Computed values

We ran r2SCAN meta-GGA on Sr2Pd5As4 (Fmmm) and found that its DOS(E_F) is 0.40 per eV per atom.